First-principles data

| Crystal | Symmetry | System | Functional | Remark | Result |
|---|---|---|---|---|---|
| Ca4P2O | I4/mmm | - | r2SCAN+SOC | - | intrinsic carrier density at 900 K 2.9e+15 cm^-3 |
| LaHfAs$_{2}$ | R$\bar{3}$m | - | DFT (r2SCAN) | - | wavelength of the reflectance dip 400 nm; R at the reflectance dip 36 % |
| tin(II) oxide | Pmn2$_{1}$ | hole carriers | HSE06+SOC | - | Seebeck coefficient S at T = 300 K and doping concentration 1e+18 cm⁻³ 547 μV/K; Seebeck coefficient S at T = 300 K and doping concentration 1e+19 cm⁻³ 350 μV/K; Seebeck coefficient S at T = 300 K and doping concentration 1e+20 cm⁻³ 160 μV/K; Seebeck coefficient S at T = 300 K and doping concentration 1e+21 cm⁻³ 41 μV/K |
| amorphous Hf$_{0.9}$Sc$_{0.1}$O$_{1.95}$/GaP interface | - | - | DFT (r2SCAN) | a learned potential made the glass; this method failed its lab check | dielectric layer mass density 8.464 g/cm3; high-frequency dielectric constant of the insulator 4.087 |
| La3IrAg | Pnma | - | DFT (r2SCAN) | - | La 5d projected DOS at the Fermi level (states/eV per La atom) 0.98; La 4f projected DOS at the Fermi level (states/eV per La atom) 0.095; Ir 5d projected DOS at the Fermi level (states/eV per Ir atom) 0.15; Ag 4d projected DOS at the Fermi level (states/eV per Ag atom) 0.045 |
| In$_{2}$AlAs$_{3}$ | I$\bar{4}$m2 | H interstitial (H$_\text{i}$), in the growth environment that most promotes this defect | r2SCAN+rVV10 with HSE06 band edges | - | energy of formation for net charge +1 with the electron chemical potential at the VBM 1.17 eV; energy of formation for net charge -1 with the electron chemical potential at the VBM 2.66 eV |
| ordered PdSe$_{0.5}$S$_{0.5}$ | P$\bar{4}$m2 | - | DFT (r2SCAN) | - | formation energy from the elements -0.40 eV/atom |
| Pt$_{5}$Zn$_{2}$Si | Pbam | - | DFT (r2SCAN) | - | imaginary part of the dielectric constant due to interband transitions at 0.5 eV 31; imaginary part of the dielectric constant due to interband transitions at 0.75 eV 46; imaginary part of the dielectric constant due to interband transitions at 1 eV 59; imaginary part of the dielectric constant due to interband transitions at 1.25 eV 61; imaginary part of the dielectric constant due to interband transitions at 1.5 eV 49; imaginary part of the dielectric constant due to interband transitions at 2 eV 22 |
| Ba$_{3}$AgO | C2/m | - | hybrid DFT (HSE06) | - | calculated band gap E$_{g}$ 0.00 eV |
| CaBiO$_{2}$Br | P2$_{1}$/m | - | DFT (r2SCAN) | - | number of electrons in occupied 4p states per Br atom 5.7; occupied Br 4p band center relative to the valence band maximum -1.68 eV |
| glassy Fe-B-P (25 at.% B and 18 at.% P, balance Fe) | - | - | DFT (r2SCAN) | a learned potential made the glass | constant-volume specific heat (harmonic approximation, 500 K) 0.574 kJ/(kg K); constant-volume specific heat (harmonic approximation, 600 K) 0.587 kJ/(kg K) |
| MgInVO$_{4}$ | P4$_{1}$ | - | r2SCAN+U | - | hole eff. mass (ab plane) 7.2 m_0; c-axis hole effective mass 9.6 m_0 |
| dicalcium germanate | Pnma | Sb substitutional on Ge (Sb$_\text{Ge}$) | hybrid DFT (HSE06) | - | transition level ε(+1/0) measured from the VBM 3.59 eV; transition level ε(+1/0) measured down from the CBM 1.90 eV; transition level ε(0/-1) measured from the VBM 4.02 eV; transition level ε(0/-1) measured down from the CBM 1.48 eV |
| cubic quadruple perovskite CdMn$_{7}$O$_{12}$ | - | - | r2SCAN+U | - | wavelength of the reflectance dip 460 nm; R at the reflectance dip 14 % |
| glassy La-Ti-O (cation ratio La:Ti = 64:36) | - | - | r2SCAN+rVV10 | a learned potential made the glass | gravimetric density 5.557 g/cm3; Young's modulus 91.793 GPa; mean number of nearest neighbours around a cation 6.422; average nearest-neighbor bond length 2.330 angstrom; energy of formation ΔE$_{f}$ -3.640 eV/atom |
| AgZn$_{2}$Al | R$\bar{3}$m | - | DFT (r2SCAN) | - | formation energy from the elements 0.00 eV/atom |
| LaCoN$_{3}$ | P$\bar{1}$ | - | DFT (r2SCAN) | - | hydrostatic pressure coefficient of the energy gap -30.9 meV/GPa; calculated ∂E$_{g}$/∂(ln V) 1.90 eV; calculated V(∂E$_{g}$^dir/∂V) 1.05 eV; d(log moment)/d(log volume) 10.5; bulk modulus 61.6 GPa |
| Y$_{8}$ZnTe$_{4}$S$_{3}$ | R$\bar{3}$m | - | r2SCAN+rVV10 | - | bare conduction-electron plasma energy E$_{p}$ 2.65 eV; lowest bare plasma energy over all polarisations 2.06 eV; lowest plasmon energy 16.36 eV; total solar absorptance of an opaque surface 55 %; visible light transmittance of a 10 nm film 52 %; width of the photon-energy range with hyperbolic dispersion 0.00 eV |
| AuGe$_{2}$S$_{2}$ | C2/m | - | HSE06+SOC | - | intrinsic carrier density at 300 K 1.1e+21 cm^-3; intrinsic carrier density at 600 K 1.1e+21 cm^-3; intrinsic carrier density at 900 K 1.1e+21 cm^-3 |
| Sr2Pd4Bi3As | P-4m2 | - | DFT (r2SCAN) | - | wavelength of the reflectance dip 460 nm; R at the reflectance dip 31 % |
| Be2SnGeP4 | I-4 | interstitial H | r2SCAN with HSE06 band edges | - | transition level ε(+1/-1) measured from the VBM 1.31 eV; transition level ε(+1/-1) measured down from the CBM 0.32 eV |
| Ca6MnN5 | P63/mcm | at 600 K | DFT (r2SCAN) | - | frequency below which phonons contribute 50% of κ$_{L}$ 73 cm-1; frequency below which phonons contribute 90% of κ$_{L}$ 216 cm-1 |
| ScAuS$_{2}$ | P3m1 | - | HISS+SOC | - | minimum optical phonon frequency ω$_{min}$ at the Γ point (imaginary modes negative) -82.61 cm-1 |
| NH$_{4}$AgBr$_{3}$ | P$\bar{4}$m2 | - | DFT (r2SCAN) | - | imaginary part of the dielectric constant due to interband transitions at 3 eV 0.05; imaginary part of the dielectric constant due to interband transitions at 5 eV 1.3 |